DFT results

Crystal & Space group & Functional & Spread of the onset of absorption between polarisations [eV] & Electronic permittivity by independent particles & Limiting solar efficiency of a film 30 nm thick [%] & Absorption coefficient at 589 nm [per μm] \\
\hline
cubic Pt$_{4}$SbSn$_{3}$YZr$_{3}$ & P-43m & r2SCAN with independent particles and HSE06's gap & 0.00 & 15.14 & 9.4 & 2.93 \\